Computed values

Formula & Space group & Functional & Result \\
\hline
Mn$_3$Rh$_3$Pt$_2$ & Cmmm, No. 65 & r²SCAN & shear modulus 98.5 GPa; Young's modulus 253 GPa; Poisson ratio 0.28; density 12.6 g/cm³; hydrostatic bulk modulus 194 GPa; universal anisotropy index 0.62 \\
Cu2HgSnTe4 & I-42m & GGA-PBEsol & shear modulus 19 GPa; Young's modulus 52 GPa \\
SrMg$_2$Rh$_2$ & I4/mmm, No. 139 & r²SCAN & shear modulus 30 GPa; Young's modulus 78 GPa \\
ScVSbO$_6$ & C2/c, No. 15 & r²SCAN+U & shear modulus 89.6 GPa; Young's modulus 230 GPa; Poisson ratio 0.28; density 5.13 g/cm³; hydrostatic bulk modulus 171 GPa; universal anisotropy index 0.27 \\